* C24H20N2O12 [P-1]: r2SCAN+rVV10 compression modulus 23 GPa
* UZrRh6 [P4/mmm]: DFT (r2SCAN) DOS at E_F with SOC 0.67 per eV per atom
* Sc2Co2AgZn5 [P4/mbm]: DFT (r2SCAN) g(E_F) 0.49 per eV per atom
* LiGdHg4Cd6Te6Se6 [P1]: r2SCAN+rVV10 (remark: the magnetic order is undecided) maximum local moment m_max 7.02 μ_B, magnetization 0.11 T, min(E_non-FM) − E_FM -1 meV per magnetic atom
* Lu2Ni3P4 [P-4m2]: DFT (r2SCAN) closest Ni–P contact distance 2.21 angstrom, closest Lu–P contact distance 2.87 angstrom
* HgMnSe2 [R3m]: DFT-PBEsol (remark: not the ground state) lowest optical phonon frequency at Γ (imaginary shown as negative) 19.40 cm^-1
* CaFeCuC [P4/nmm]: DFT (r2SCAN) volume per atom 14.5 A^3/atom
* Ta14WIr [Cmmm]: DFT (r2SCAN) Ta 5d partial density of states at the Fermi level per eV per Ta atom 0.79, W 5d partial density of states at the Fermi level per eV per W atom 0.50, Ir 5d partial density of states at the Fermi level per eV per Ir atom 0.28
* FeCoSi2 [P21]: DFT (r2SCAN) compression modulus 233 GPa
* KCmTe4 [P4/nbm]: r2SCAN+rVV10 volume per atom 34.1 A^3/atom
* Er3Ni6Sn5 [Immm]: DFT (r2SCAN) density 9.62 g/cm^3, formation energy ΔE_cp relative to the most competing phases 21 meV atom⁻¹, density of states at the Fermi energy 0.77 per eV per atom
* Ta2RuRh [C2/m]: DFT (r2SCAN) unscreened Drude plasma energy 3.82 eV, unscreened plasma energy (minimum over polarisation directions) 2.88 eV, lowest plasmon energy ħω_pl 13.37 eV, solar absorptance at zero transmittance 40 %, luminous transmittance of a 10 nm thick film 16 %, width of the hyperbolic region 0.00 eV